{"formula": "yttrium cobalt boride Y₃Co₁₃B₂", "sg": "P6/mmm", "xc": "r2SCAN", "volume of the conventional unit cell (18 atoms) [Å³]": 230.2}